BaNiO3 (P63mc), Co substituting for Ni, 1 in 6; vdW-DF2; net spin moment of the cell 1 μB; largest spin moment on one atom 0.614 μB
CoSb2-type IrN2, Cr substituting for Ir (Cr_Ir), 1/16 substitution; r2SCAN meta-GGA (remark: doubtful: the moment doesn't fit the electron count, so bands are partly filled on this k-mesh); net spin moment of the cell 2.705 μB; largest spin moment on one atom 2.304 μB
HCuOF (P21/c), neutral O vacancy, 32-atom cell; r2SCAN meta-GGA; net spin moment of the cell 0.000 μB; largest spin moment on one atom 0.719 μB